Calculated properties

Q: What does r2SCAN+rVV10 give for Ag2CdO(CO3) (Pmma)?
A: The total spin moment is 0.00 μB/formula unit.

Task: estimate the r2SCAN result for F14 Hf2 Mn1 Tl2 (C2/m) (remark: another spin order may be lower).
Answer: total spin moment 5.00 μB/formula unit

Task: estimate the r2SCAN+U result for Be4 Cu1 F1 O4 (P3m1).
Answer: total spin moment 0.00 μB/formula unit

Q: What does r2SCAN give for Ba1 Rh1 (Cmcm)?
A: The total spin moment is 0.00 μB/formula unit.

Q: What does r2SCAN give for B2 PtAl?
A: The total spin moment is 0.00 μB/formula unit.

Task: estimate the r2SCAN result for Nb1 Ni3 Pt3 Sc1 (P63/mmc).
Answer: total spin moment 0.00 μB/formula unit

Task: estimate the r2SCAN result for KNa2LaPd6B2 (R-3m).
Answer: total spin moment 0.00 μB/formula unit

Q: What does HSE06 give for lithium niobate (Pnma)?
A: The total spin moment is 0.00 μB/formula unit.

Q: What does r2SCAN give for SrLa3Co (Cmmm)?
A: The total spin moment is 0.00 μB/formula unit.

Task: estimate the r2SCANh result for Ti2TaP6TeO24 (R3).
Answer: total spin moment 0.00 μB/formula unit

Q: What does r2SCAN give for O9 Pu2 Rb3 Y1 (P3m1)?
A: The total spin moment is 2.00 μB/formula unit.

Task: estimate the r2SCAN result for Ca3 Li1 O6 Ru1 (R-3c).
Answer: total spin moment 0.00 μB/formula unit

Q: What does r2SCAN+rVV10 give for Cs2CdHfS4 (Fddd)?
A: The total spin moment is 0.00 μB/formula unit.

Q: What does HSE06 give for Nd1 P2 Rh2 (P4/nmm) (remark: other calculations of this phase find no net moment)?
A: The total spin moment is 3.23 μB/formula unit.

Q: What does r2SCANh give for Ca4Ta2O9 (P-3c1)?
A: The total spin moment is 0.00 μB/formula unit.

Q: What does r2SCAN+rVV10 give for Ta1 Zn2 (Fd-3m)?
A: The total spin moment is 0.00 μB/formula unit.

Q: What does PBEsol give for Rb2Ti3O7 (R-3m)?
A: The total spin moment is 0.00 μB/formula unit.

Q: What does r2SCAN give for ScMgIn (Cmmm)?
A: The total spin moment is 0.00 μB/formula unit.

Q: What does r2SCAN give for LiTi5Sb3 (P63/mcm)?
A: The total spin moment is 0.6 μB/formula unit.

Task: estimate the PBEsol result for Fe2 Sn2 Y1 (I4/mmm) (remark: another spin order may be lower).
Answer: total spin moment 4.90 μB/formula unit

Q: What does r2SCAN give for half-Heusler NaMgP?
A: The total spin moment is 0.00 μB/formula unit.

Q: What does r2SCAN give for Al2 Li2 Mo1 Re1 (P4/nmm)?
A: The total spin moment is 0.00 μB/formula unit.

Task: estimate the r2SCAN+U result for Eu1 O4 Pr1 Ti1 (Pccn) (remark: 4f moments left out; the magnetic order is undecided).
Answer: total spin moment 0.00 μB/formula unit

Q: What does r2SCANh give for Ga16AsN15 (Im-3m)?
A: The total spin moment is 0.00 μB/formula unit.